formula, space group, functional, absorption cross section per unit volume of a small sphere in water from 400 to 700 nm [μm²/μm³], absorption cross section per unit volume of a small sphere in water from 700 to 1350 nm [μm²/μm³]
Zr3CoGa5, P-62m, r2SCAN meta-GGA, 11, 3.2
ScNi2Al5, I4/mmm, r2SCAN meta-GGA, 13, 6.5
Ti3TaMn, C2/m, r2SCAN meta-GGA, 10, 4.3
Ca4Pd3Ag2, C2/m, r2SCAN meta-GGA, 32, 6.5
Zr2Ag3Al2, Cmmm, r2SCAN meta-GGA, 17, 4.7
WCo8, I4/mmm, r2SCAN meta-GGA, 9.9, 3.7
ScNbAl2, P4/mmm, r2SCAN meta-GGA, 16, 6.7
La2NiGe2, C2/m, r2SCAN meta-GGA, 14, 5.6
Ca3In2Ga2, C2/m, r2SCAN meta-GGA, 22, 5.5
Cu2Au6Zn, P42/mnm, r2SCAN meta-GGA, 29, 1.2
LaPd2ZnGa, I-4m2, r2SCAN meta-GGA, 24, 4.7
ZrCu2Zn, P6_3/mmc, r2SCAN meta-GGA, 14, 8.2
La3MgCu3, Cmcm, r2SCAN meta-GGA, 25, 4.1
La7Ru2Ga2, Imm2, r2SCAN meta-GGA, 14, 4.2
TiIn2, Cmmm, r2SCAN meta-GGA, 12, 4.6
NiSe, R-3m, r²SCAN+rVV10, 34, 7.8